Simulation summary

Task: estimate the PET-OMAD-S (machine-learned potential) result for monoclinic Ca₂CuGe₂ (C2/m).
Answer: volume of the unit cell 413.0 Å³ and number of atoms in the cell 20

Task: estimate the AM05 result for Sn2CdZnO4 (P4/mmm).
Answer: volume of the unit cell 111.8 Å³ and number of atoms in the cell 8

Task: estimate the r2SCAN result for TlVF8 (Amm2).
Answer: volume of the unit cell 266.7 Å³ and number of atoms in the cell 20

Task: estimate the r2SCAN result for tetragonal LaAu₂ZnSi (I4mm).
Answer: volume of the unit cell 200.5 Å³ and number of atoms in the cell 10

Q: What does r2SCAN give for cubic Sc₄Pt₄BiSb₃ (P4̄3m)?
A: The volume of the unit cell (12 atoms) is 260.9 Å³ and the volume per atom is 21.74 Å³.

Task: estimate the GFN1-xTB (tight binding) result for hexagonal TiNbS₄ (P6̄m2).
Answer: volume of the unit cell (Z = 1) 98.52 Å³ and volume per atom 16.42 Å³

Q: What does HSEsol give for wurtzite magnesium selenide?
A: The volume of the unit cell (Z = 2) is 103.6 Å³.

Q: What does PBE give for PbSiC2 (P3m1)?
A: The volume of the unit cell (Z = 2) is 115.3 Å³ and the volume per atom is 14.41 Å³.